DFT results

Calculations on Sr₃BiTe₄ (I4/mmm, No. 139) with r2SCAN+rVV10 yield a convex hull distance ΔE_hull of 78 meV per atom, a cohesive energy of the solid of 3.81 eV/atom, a density of states at the Fermi level of 0.10 per eV per atom, a Sommerfeld parameter γ from the bare DOS at EF of 1.92 mJ/(mol K²), a D_calc of 5.62 g cm⁻³ and a formation energy E_f calculated with spin–orbit coupling (SOC) of -1.522 eV/atom.
Calculations on V₃Pt (Pm3̄m, No. 221) with PBEsol+DMFT yield a Sommerfeld coefficient of 22.612 mJ/(mol K²).
Calculations on Mo₃Fe₂N (P4₁32, No. 213) with r2SCAN yield a convex hull distance ΔE_hull of 53 meV per atom, a cohesive energy of the solid of 5.30 eV/atom, a density of states at the Fermi level of 0.68 per eV per atom, a Sommerfeld parameter γ from the bare DOS at EF of 9.60 mJ/(mol K²) and a D_calc of 9.14 g cm⁻³.
Calculations on TaPd₅ (Cmmm, No. 65) with PBEsol+DMFT yield a Sommerfeld coefficient of 6.552 mJ/(mol K²).
Calculations on LaPdGaN (P4/nmm, No. 129) with PBEsol+DMFT yield a Sommerfeld coefficient of 3.136 mJ/(mol K²).
Calculations on Sc₁₂In₃Sn (P4/mmm, No. 123) with r2SCAN yield a convex hull distance ΔE_hull of 16 meV per atom, a cohesive energy of the solid of 4.07 eV/atom, a density of states at the Fermi level of 0.69 per eV per atom, a Sommerfeld parameter γ from the bare DOS at EF of 26.1 mJ/(mol K²), a D_calc of 4.50 g cm⁻³ and a formation energy E_f calculated with spin–orbit coupling (SOC) of -0.399 eV/atom.
Calculations on BiMgO(AsO₄) (P1̄, No. 2) with r2SCAN yield a heat capacity at 50 K and constant volume of 26.4 J/(mol K), a heat capacity at 100 K and constant volume of 64.0 J/(mol K), a heat capacity at 200 K and constant volume of 119.2 J/(mol K), a heat capacity at 298 K and constant volume of 148.8 J/(mol K), a heat capacity at 600 K and constant volume of 182.4 J/(mol K) and a heat capacity at 1000 K and constant volume of 192.8 J/(mol K).
With PBEsol+DMFT, we obtain for Pt3Ni (P63/mmc) (at 8 GPa) a Sommerfeld coefficient of 21.428 mJ/(mol K²).